First-principles data

* Cu₂CdIn₂Se₅ (copper cadmium indium selenide) (Cm, monoclinic): HSE06 with spin–orbit coupling minimum electron effective mass m*e,min over all directions 0.085 m0, me* (heaviest direction) 0.095 m0, density-of-states mass of conduction electrons 0.083 m0, Nc at room temperature 6e+17 per cm³, mh* 0.56 m0, smallest principal hole effective mass 0.24 m0